| Crystal | Space group | Functional | Result |
|---|---|---|---|
| GaAlN2 | I-42d | AM05 | cell volume 174.5 Å³; number of atoms in the cell 16 |
| Sn3Pb2Si3 | P3m1 | PBEsol | unit cell volume 241.1 Å³; number of formula units Z 1; volume per atom 30.13 Å³ |
| WAlN2 | P3m1 | PBE | unit cell volume (4 atoms) 45.13 Å³ |
| lithium aluminate | R-3m | r2SCAN | cell volume V (hexagonal axes) 289.8 Å³; number of formula units Z 9; volume per atom 8.050 Å³ |